IrGa2 (Cmcm) / HSE06 + SOC / undoped Seebeck coefficient at 300 K 1 μV K⁻¹ / undoped Seebeck coefficient at 600 K 3 μV K⁻¹ / undoped Seebeck coefficient at 900 K 5 μV K⁻¹
Ba2MgSbAs (Cmc2_1) / r2SCAN + SOC (remark: The undoped crystal's own electrons and holes change the coefficient by 10 μV/K or more up to 10¹⁸ per cm³ at 900 K, and the second set's often at heavier doping and lower temperature too. Those values hang on the gap, and on giving electrons and holes the same relaxation time. r2SCAN usually makes a gap too narrow. HSE06 gives these bands a gap of 1.24 eV) / undoped Seebeck coefficient at 600 K -255 μV K⁻¹ / undoped Seebeck coefficient at 900 K -231 μV K⁻¹
AgPSe3 (C2/m) / r2SCAN + SOC (remark: The undoped crystal's own electrons and holes change the coefficient by 10 μV/K or more up to 10¹⁹ per cm³ at 900 K, and the second set's often at heavier doping and lower temperature too. Those values hang on the gap, and on giving electrons and holes the same relaxation time. r2SCAN usually makes a gap too narrow. HSE06 gives these bands a gap of 1.53 eV) / Seebeck coefficient along the maximum-conductivity direction at zero doping and T = 600 K -151 μV K⁻¹ / Seebeck coefficient along the maximum-conductivity direction at zero doping and T = 900 K -156 μV K⁻¹ / thermoelectric power of the undoped crystal along its second-best conducting axis at 600 K -47 μV K⁻¹ / thermoelectric power of the undoped crystal along its second-best conducting axis at 900 K 41 μV K⁻¹ / thermopower S at 600 K (undoped, direction of third-highest electrical conductivity) 425 μV K⁻¹ / thermopower S at 900 K (undoped, direction of third-highest electrical conductivity) 300 μV K⁻¹
KBiS2 (R-3m) / HSE06 + SOC / undoped Seebeck coefficient at 900 K -519 μV K⁻¹
BaAg2SnS4 (I222) / r2SCAN + SOC (remark: The undoped crystal's own electrons and holes change the coefficient by 10 μV/K or more up to 10¹⁸ per cm³ at 900 K, and the second set's often at heavier doping and lower temperature too. Those values hang on the gap, and on giving electrons and holes the same relaxation time. r2SCAN usually makes a gap too narrow. HSE06 gives these bands a gap of 1.38 eV) / undoped Seebeck coefficient at 600 K -140 μV K⁻¹ / undoped Seebeck coefficient at 900 K -81 μV K⁻¹
ScNbIr2Sb2 (Pmn2_1) / HSE06 + SOC / undoped Seebeck coefficient at 600 K -22 μV K⁻¹ / undoped Seebeck coefficient at 900 K -42 μV K⁻¹
Ag2Ga2Te3Se (C2) / HSE06 + SOC / Seebeck coefficient along the maximum-conductivity direction at zero doping and T = 600 K -570 μV K⁻¹ / Seebeck coefficient along the maximum-conductivity direction at zero doping and T = 900 K -422 μV K⁻¹ / thermoelectric power of the undoped crystal along its second-best conducting axis at 600 K -614 μV K⁻¹ / thermoelectric power of the undoped crystal along its second-best conducting axis at 900 K -384 μV K⁻¹ / thermopower S at 600 K (undoped, direction of third-highest electrical conductivity) -637 μV K⁻¹ / thermopower S at 900 K (undoped, direction of third-highest electrical conductivity) -415 μV K⁻¹
CaHgSn (P6_3mc) / r2SCAN + SOC (remark: The undoped crystal's own electrons and holes change the coefficient by 10 μV/K or more up to 10²⁰ per cm³ at 300 K, up to 10²⁰ at 600 K and up to 10²⁰ at 900 K, and the second set's often at heavier doping and lower temperature too. Those values, of which some even have their sign reversed, hang on the overlap, and on giving electrons and holes the same relaxation time. r2SCAN can close a real gap. HSE06 gives these bands no gap) / undoped Seebeck coefficient at 300 K -43 μV K⁻¹ / undoped Seebeck coefficient at 600 K -57 μV K⁻¹ / undoped Seebeck coefficient at 900 K -64 μV K⁻¹
Pb3Ti2O7 (I4/mmm) / r2SCAN + SOC / intrinsic Seebeck coefficient along the a axis at 900 K 92 μV K⁻¹ / intrinsic Scc(900 K) 1159 μV K⁻¹
Ba2ZnBiAs (P2_1/m) / r2SCAN + SOC (remark: The undoped crystal's own electrons and holes change the coefficient by 10 μV/K or more up to 10¹⁸ per cm³ at 600 K and up to 10¹⁹ at 900 K, and the second set's often at heavier doping and lower temperature too. Those values hang on the gap, and on giving electrons and holes the same relaxation time. r2SCAN usually makes a gap too narrow. HSE06 gives these bands a gap of 0.57 eV) / thermopower S at 600 K (undoped, direction of third-highest electrical conductivity) -65 μV K⁻¹ / thermopower S at 900 K (undoped, direction of third-highest electrical conductivity) -106 μV K⁻¹
Sr2CaAs2 (Ibam) / r2SCAN + SOC / undoped Seebeck coefficient at 900 K 38 μV K⁻¹
MgCd3Te4 (I-42m) / r2SCAN + SOC / intrinsic Seebeck coefficient along the a axis at 900 K -518 μV K⁻¹ / intrinsic Scc(900 K) -508 μV K⁻¹